{"compound": "Sr₄Au₃Sb", "space_group": "I4/mmm", "method": "PET-OMAD-S (machine-learned potential)", "unit cell volume [Å³]": 445.6, "number of atoms in the cell": 16, "volume per atom [Å³]": 27.85}
{"compound": "Co₂ReTe₄", "space_group": "C2/m", "method": "r2SCAN+rVV10", "volume of the conventional unit cell (14 atoms) [Å³]": 322.4}
{"compound": "AlIn₂Ga₃P₆", "space_group": "Cm", "method": "DFT-PBEsol", "unit cell volume (24 atoms) [Å³]": 522.9}
{"compound": "Fe₂Ni₂N", "space_group": "Cmmm", "method": "DFT-PBEsol", "conventional cell volume [Å³]": 99.85, "number of formula units Z": 2}
{"compound": "KCu₄AsS₄", "space_group": "P2₁", "method": "DFT-r2SCAN", "unit cell volume [Å³]": 387.2, "number of formula units Z": 2}
{"compound": "LaNiO₃", "space_group": "R3̄c", "method": "DFT-PBEsol", "volume of the conventional unit cell (hexagonal axes, Z = 6) [Å³]": 328.5, "volume per atom [Å³]": 10.95}
{"compound": "Ga₂Al₂As₃Sb", "space_group": "P3m1", "method": "PET-OMat-S (machine-learned potential)", "volume of the unit cell [Å³]": 201.1, "number of atoms in the cell": 8}
{"compound": "LaY₂BiTa₂O₁₂", "space_group": "C2/c", "method": "DFT-r2SCAN", "unit cell volume [Å³]": 944.6, "number of formula units Z": 4, "volume per atom [Å³]": 13.12}
{"compound": "HfMo₂S₈", "space_group": "C2/m", "method": "r2SCAN+rVV10", "cell volume (22 atoms) [Å³]": 493.6}
{"compound": "Nd12Pt7In", "space_group": "I4/mcm", "method": "DFT-r2SCAN", "volume of the unit cell (Z = 4) [Å³]": 2125}
{"compound": "CaMg₂Cd₃", "space_group": "P4/mmm", "method": "DFT-r2SCAN", "conventional cell volume [Å³]": 138.2, "number of formula units Z": 1, "volume per atom [Å³]": 23.03}
{"compound": "Si₃CGe₂", "space_group": "Imm2", "method": "DFT-PBEsol", "unit cell volume (12 atoms) [Å³]": 203.4, "volume per atom [Å³]": 16.95}
{"compound": "GaInAsBi", "space_group": "P3m1", "method": "DFT-r2SCAN", "unit cell volume [Å³]": 362.5, "number of atoms in the cell": 12, "volume per atom [Å³]": 30.21}
{"compound": "Sr2Zn2In2Al3Ga", "space_group": "C2", "method": "DFT-PBEsol", "cell volume [Å³]": 440.6, "number of formula units Z": 2}
{"compound": "La₃Rh₄Ge₂", "space_group": "C2/m", "method": "DFT-r2SCAN", "conventional cell volume (Z = 2) [Å³]": 390.1}
{"compound": "3C-SiC", "space_group": "F-43m", "method": "DFT-PBE", "cell volume (Z = 4) [Å³]": 85.08}
{"compound": "KNaFeO(PO₄)", "space_group": "P2₁/m", "method": "DFT-HSE06", "volume of the unit cell [Å³]": 292.5, "number of atoms in the cell": 18, "volume per atom [Å³]": 16.25}
{"compound": "Li₂ZrO₃ (lithium metazirconate)", "space_group": "C2/m", "method": "DFT-r2SCAN", "conventional cell volume [Å³]": 247.2, "number of formula units Z": 4, "volume per atom [Å³]": 10.30}
{"compound": "beta-pyrochlore CsW₂O₆", "method": "DFT-PBEsol", "volume of the unit cell (Z = 8) [Å³]": 1101, "volume per atom [Å³]": 15.29}
{"compound": "VIrGe", "space_group": "P-6m2", "method": "DFT-r2SCAN", "unit cell volume (3 atoms) [Å³]": 43.29}
{"compound": "MnNi₃Co", "space_group": "I4mm", "method": "DFT-PBEsol", "volume of the unit cell (Z = 2) [Å³]": 109.6, "volume per atom [Å³]": 10.96}
{"compound": "CrNb₂CN₂", "space_group": "P3̄m1", "method": "MACE-MPA-0 (machine-learned potential)", "cell volume [Å³]": 61.06, "number of formula units Z": 1}
{"compound": "CoSnNi₆", "space_group": "P4/mmm", "method": "DFT-PBEsol", "unit cell volume (16 atoms) [Å³]": 182.9}
{"compound": "In₄N₂AsSb", "space_group": "Pmm2", "method": "PET-OMAD-S (machine-learned potential)", "unit-cell volume (Z = 1) [Å³]": 178.8}
{"compound": "MgHgZn₂Te₄", "space_group": "I4̄2m", "method": "DFT-r2SCAN", "unit cell volume [Å³]": 503.5, "number of formula units Z": 2}
{"compound": "AgNCO", "space_group": "R3m", "method": "vdW-DF2", "unit-cell volume (hexagonal axes) [Å³]": 195.3, "number of atoms in the cell": 12}
{"compound": "Ba₂Ge₃O₈", "space_group": "C2/m", "method": "DFT-r2SCAN", "unit-cell volume (26 atoms) [Å³]": 358.0}
{"compound": "CaLaIr₂", "space_group": "Fm3̄m", "method": "mBEEF", "unit cell volume (16 atoms) [Å³]": 335.5}
{"compound": "HfPd₅", "space_group": "Cmmm", "method": "DFT-PBEsol", "cell volume [Å³]": 182.7, "number of atoms in the cell": 12}
{"compound": "ScPdAgZn", "space_group": "Imm2", "method": "DFT-HSE06", "unit cell volume [Å³]": 135.0, "number of atoms in the cell": 8}
{"compound": "MnFeGe", "space_group": "P-3m1", "method": "DFT-r2SCAN", "unit cell volume (Z = 2) [Å³]": 78.72}
{"compound": "SnSTe", "space_group": "F4̄3m", "method": "DFT-PBE", "unit cell volume [Å³]": 1427, "number of atoms in the cell": 48}